{"compound": "Rb3PaSe8", "space_group": "I-42m, #121", "method": "r2SCAN+rVV10", "band centre from the valence band top (filled shells, Se 4p) [eV]": -2.47}